Simulation summary

We ran r2SCAN with spin–orbit coupling on C12H10Cl2Cu2N2 in P21/c, monoclinic and found that its VB spin splitting is 0.00 meV, its valence-band spin-splitting constant is 0.00 eV Å, its spin-orbit-induced spin splitting in the conduction band is 0.00 meV and its spin-splitting strength α in the conduction band is 0.00 eV Å.
We ran DFT-r2SCAN on ScSn3 in Cmcm and found that its worst-axis resistivity scaling figure of merit ρ_0 × λ is 28.8 ×10⁻¹⁶ Ω m².
We ran DFT-PBEsol on ScMo5 in C2/m, monoclinic (at 3 GPa) and found that its average volume per atom is 15.6 A^3/atom.
When Mg2AsN3 in Cmc21, orthorhombic is calculated with r2SCAN shifted to the HSE06 gap, the index of refraction for a-polarized light (589 nm) is 2.11, the n (E ∥ b, λ = 589 nm) is 2.09 and the n_c(589 nm) is 2.13.
We ran DFT-r2SCAN on Cu2ScGaO4 in P-3m1, trigonal (at 300 K) and found that its phonon thermal conductivity along the a axis is 14 W/mK, its κ_ph ∥ b is 14 W/mK and its κ_ph ∥ c is 24 W/mK.
When ordered Mg0.5Hg0.5S in P3m1, trigonal is calculated with r2SCAN with spin–orbit coupling, the VB spin splitting is 8 meV, the valence-band spin-splitting constant is 0.10 eV Å, the spin-orbit-induced spin splitting in the conduction band is 0.00 meV and the spin-splitting strength α in the conduction band is 0.07 eV Å.
We ran DFT-r2SCAN on TiTaTc2 in Fm-3m, cubic and found that its ΔE_f is -0.59 eV per atom.
We ran DFT-r2SCAN on Ag2ZnSiSe4 (110) in I-4, tetragonal (top layer half a plane of AgZn, then Se) and found that its outward relaxation of surface Zn atoms relative to the slab center is -1.17 Å and its outward relaxation of surface Ag atoms relative to the slab center is -0.80 Å.
We ran GAM on C12H8O2S in C2/c, monoclinic (at 0.5 GPa) and found that its hole effective mass m_h* harmonically averaged over directions is 2.921 mₑ.
When a CaMg2Sb2(0001)/GaAs(110) stack, coincidence cell 3 is calculated with r2SCAN+rVV10 with HSE06 band edges, the valence band discontinuity ΔE_v (positive if higher in CaMg2Sb2) is 0.349 eV and the conduction band discontinuity ΔE_c (positive if higher in CaMg2Sb2) is 0.218 eV.
When TaAlC2 in I-42d, tetragonal is calculated with DFT-r2SCAN, the net magnetic moment μ is 0.00 Bohr magnetons per atom.
We ran HLE17 on 2H-tungsten ditelluride in P63/mmc, hexagonal (-1.5% uniaxial strain along [11-20]) (remark: doubtful) and found that its strong-absorption edge at α = 10 × 10⁴ cm⁻¹ is 1.309 eV.